Computed values

| Formula | Space group | Method | Remark | Result |
|---|---|---|---|---|
| orthorhombic CsRbVO₃ | Cmce, #64 | PBE+U | - | magnetic moment per formula unit 0.00 μB |
| Fe4Pt3Cu2 | C2/m | PBEsol | another spin order may be lower | total magnetic moment per formula unit 12.16 Bohr magnetons |
| tetragonal Cr₂NiAg | P4/mmm, #123 | HSE06 | - | total magnetic moment 0.00 μB/formula unit |
| rhombohedral K₂VTe₃O₁₂ | R3̄m, #166 | r2SCAN | the magnetic order is undecided | total magnetic moment per formula unit 1.00 Bohr magnetons |
| hexagonal Cd₂WVN₄ | P6̄m2, #187 | MS-B86bl | another spin order may be lower | total magnetic moment 0.96 μB/formula unit |
| cubic RbK₂CrF₆ | Fm3̄m, #225 | r2SCAN+U | - | net moment 3.0 μB/formula unit |
| hexagonal PaFe₂ | P6₃/mmc, #194 | r2SCAN | - | magnetic moment per formula unit 3.56 μB |
| rhombohedral Au₈Sc₇RhS₁₆ | R3̄m, #166 | r2SCANh | - | magnetic moment 0.00 μB/formula unit |
| tetragonal Li₃Fe₅S₈ | P4̄, #81 | r2SCAN+rVV10 | - | magnetic moment per formula unit 3.00 μB |
| Y2VNiO6 | R-3 | HSE06 | another spin order may be lower | magnetic moment per formula unit 3.0 μB |
| monoclinic Cu₁₆CdZn₇Si₈S₃₂ | Cm, #8 | r2SCANh | - | magnetic moment 0.00 μB per formula unit |
| orthorhombic Ga₂SbAs | Pmn2₁, #31 | r2SCAN+rVV10 | - | net magnetic moment 0.00 μB/formula unit |
| orthorhombic Ba₂SrPbMn₃O₁₀ | Cmc2₁, #36 | r2SCAN | - | total magnetic moment 0.00 μB/formula unit |
| Pt9Si | P-62m | r2SCAN | - | total magnetic moment per formula unit 0.00 Bohr magnetons |
| CoPdSn2Te2 | P21/c | r2SCAN | - | net magnetic moment 0.00 μB/formula unit |
| ZnGa2HfS6 | C2/m | r2SCAN+rVV10 | - | total magnetic moment 0.00 μB per formula unit |
| orthorhombic magnesium tantalate | Fddd, #70 | HSE06 | - | magnetic moment 0.00 μB per formula unit |
| orthorhombic Zr₂S₃ | Fddd, #70 | r2SCAN | - | total spin moment per formula unit 0.00 μB |
| rhombohedral Sr₅Bi₂Te₂ | R3, #146 | r2SCANh | - | magnetic moment 0.00 μB/formula unit |
| UCu2Si2 | I4/mmm | PBEsol | other calculations of this phase find no net moment | total magnetic moment per formula unit 2.32 μB |
| tetragonal CsBa₂V₃O₁₀ | P4/mmm, #123 | PBE+U | - | total magnetic moment 0.00 μB per formula unit |
| rhombohedral Eu₂AsI | R3̄m, #166 | r2SCAN | - | net magnetic moment 14.0 μB/formula unit |
| tetragonal Pt₅Sn₂ | P4/mmm, #123 | r2SCAN | - | net moment 0.00 μB/formula unit |
| orthorhombic Co₄Cr₁₆O₃₉ | Pmm2, #25 | r2SCAN+U | the magnetic order is undecided | magnetic moment 24.00 μB/formula unit |